Calculated properties

formula, space group, case, theory, remark, result
orthorhombic Ti3B, "Pnma, orthorhombic", -, r2SCAN, -, maximum magnetic moment on an individual atom 0.33 μB; μ0M 0.00 T; magnitude of the spin polarization at the Fermi level 0.00 %; FM stabilisation energy against the most favourable competing order -4 meV per magnetic atom
monoclinic Fe2Ca2Ge2C, "C2/m, monoclinic", -, PET-OMat-S (machine-learned potential), -, K0 73 GPa
orthorhombic BiLa4TeS2, "Imma, orthorhombic", -, r2SCAN+rVV10, -, resistivity–mean free path product along the worst axis 38.8 ×10⁻¹⁶ Ω m²
zircon-type NbBO4 (110) grown on tetragonal Ba2ZrO4 (001), -, -, r2SCAN+rVV10, -, work per unit area to separate the interface into two free surfaces 0.28 J/m2; closest atomic contact across the interface 2.88 angstrom; interface dipole Δ 1.61 eV
tetragonal Cr8W(110) surface, "I4/mmm, tetragonal", slab thickness = 6.1 Å, r2SCAN, -, N(E) within ~0.2 eV of EF 1.065 states/eV per atom
monoclinic UMn2K2S6, "C2/m, monoclinic", -, r2SCAN, -, average Bader volume per K atom 21.7 Å³; average Bader volume per Mn atom 11.1 Å³; average Bader volume per U atom 18.2 Å³; average Bader volume per S atom 30.0 Å³
tetragonal Ga4InIr3Sr2, "P-4m2, tetragonal", Mössbauer hyperfine parameters of 193Ir, r2SCAN, -, site-averaged isomer shift δIS (rel. to Ir metal) 0.66 mm/s
tetragonal Zn3PdRh2, "P4/mmm, tetragonal", -, PET-OMAD-S (machine-learned potential), -, mean atomic volume 13 Å³/atom
Ba2GaTaO6, Fm-3m, -, r2SCAN + SOC, -, valence-band spin splitting 0.00 meV; valence-band spin-splitting constant 0.00 eV Å; CB split-off energy 0.34 eV; conduction-band spin splitting Δc 0.00 meV; spin-splitting strength α in the conduction band 0.00 eV Å
Ba3YB9O18, P63/m, electrons, HSE06 + SOC, -, "Seebeck coefficient (1e+18 cm⁻³ doping, 300 K) -413 μV/K; Seebeck coefficient (1e+19 cm⁻³ doping, 300 K) -220 μV/K"
tetragonal AgPd2Sc3, "P4/mmm, tetragonal", -, HSE06, without LO-TO splitting, top zone-centre optical mode 263 cm-1
trigonal Pa2CmO6, "P-3m1, trigonal", -, r2SCAN, -, transport spin polarization 100 %
MoSeS/MoTe2 bilayer, -, -, r2SCAN+rVV10 with HSE06 band edges, -, conduction band discontinuity ΔEc (positive if higher in MoSeS) -0.571 eV
Y2PtSn2, C2/m, -, r2SCAN, -, average Bader volume per Y atom 17.0 Å³; average Bader volume per Pt atom 28.5 Å³; average Bader volume per Sn atom 29.5 Å³
Ru2IrCo4, R3m, "(11-20) surface, 5.2 Å film", vdW-DF-C09, -, net magnetic moment μ 0.9 μB per atom
trigonal Sn3ZrS7Te, "P3m1, trigonal", +1.6% axial strain in the [1-100] direction, HSE06, -, N(E) within ~0.4 eV of EF 0.109 states/eV per atom
hexagonal TiHfAsP, "P63mc, hexagonal", "Te(P), site fraction 1/8", HISS, -, N(E) within ~0.4 eV of EF 0.267 states/eV per atom
triclinic dipotassium sodium citrate, "P-1, triclinic", "N(O), Wyckoff 2i, at 0.41 0.09 0.2 in direct coordinates", r2SCAN+rVV10 with HSE06 band edges, -, "ZPL position for hole capture by a center of charge -1 3.62 eV; structural relaxation energy after a defect of charge -1 captures a hole 0.85 eV; average phonon energy ⟨ħω⟩ for hole trapping at a defect of charge -1 97 meV; lower bound on the Huang–Rhys factor S for hole capture in charge state -1 8.8; classical activation barrier to radiationless hole capture at a centre of charge -1 2.26 eV; Eem (radiative h⁺ capture, initial charge -1) 2.77 eV"
rhombohedral W6V7, "R-3m, rhombohedral", -, r2SCAN, -, average Bader volume per V atom 11.0 Å³; average Bader volume per W atom 18.6 Å³
orthorhombic RhCr, "Pmma, orthorhombic", -, PBEsol, -, lowest q = 0 optical phonon frequency ν_opt (minus sign if imaginary) -35.10 cm-1
monoclinic Mo6MgTe6, "C2/m, monoclinic", -, r2SCAN+rVV10, -, elastic constant C44 13.1 GPa; elastic constant C55 21.2 GPa; elastic constant C66 11.4 GPa; elastic constant C15 8.4 GPa; elastic constant C25 4.0 GPa; elastic constant C35 8.0 GPa
L10 PdPt, -, -, HSE06, -, mean atomic volume 15 Å³/atom
monoclinic ZrAg3Br7, "Cm, monoclinic", -, r2SCAN+rVV10, -, electron mass in a direction 6° away from the perpendicular to the b–c plane 0.91 m₀; effective electron mass in the b direction 1.4 m₀; effective mass of electrons at an angle of 6° to the crystallographic c axis 2.2 m₀
triclinic CuBiAg2F8, "P-1, triclinic", -, r2SCAN+U, -, average Bader volume per Ag atom 17.0 Å³; average Bader volume per Bi atom 16.2 Å³; average Bader volume per Cu atom 11.3 Å³; average Bader volume per F atom 13.4 Å³
cubic SnTlEuNa, "F-43m, cubic", -, r2SCAN, -, formation enthalpy -0.5 eV/atom
orthorhombic InLa12Si5, "Immm, orthorhombic", -, r2SCAN, -, "unscreened plasma frequency 1.37 eV; rms electron group velocity at EF 1.62 ×10⁵ m/s; interconnect figure of merit ρλ 46.6 ×10⁻¹⁶ Ω m²; smallest principal plasma frequency 1.19 eV; ωp,max 1.60 eV; resistivity–mean free path product along the best axis 36.0 ×10⁻¹⁶ Ω m²"
Na5Sn2, R-3m, -, BEEF-vdW, -, mean atomic volume 28 Å³/atom
cubic trimagnesium diphosphide, "Ia-3, cubic", "P(i), under the most favorable growth conditions for the defect", r2SCAN with HSE06 band edges, further charges may be stable, energy of formation for net charge +3 with the electron chemical potential at the VBM -0.49 eV; energy of formation for net charge +2 with the electron chemical potential at the VBM 0.39 eV; energy of formation for net charge +1 with the electron chemical potential at the VBM 1.10 eV; energy of formation for net charge 0 with the electron chemical potential at the VBM 1.71 eV; energy of formation for net charge -1 with the electron chemical potential at the VBM 3.25 eV
C8H21NO4S, P-1, -, r2SCAN+rVV10, -, G 5.9 GPa; Young modulus 15.2 GPa; Poisson ratio 0.28; crystallographic density Dx 1.36 g cm⁻³; bulk modulus B 10.5 GPa; AU 3.1
cubic MoLiFr2Br6, "Fm-3m, cubic", -, HSE06, -, "calculated smallest direct band-gap energy Eg,dir 2.98 eV"
rhombohedral PtMgSr3O6, "R-3c, rhombohedral", temp. 600 K, r2SCAN, -, phonon frequency below which 50% of the heat is carried 71 cm-1; phonon frequency below which 90% of the heat is carried 197 cm-1
P63/mmc Os(10-10) on Immm Na2PtO2(011), -, -, r2SCAN+rVV10, -, closest atomic contact across the interface 2.84 angstrom; interface dipole Δ 2.93 eV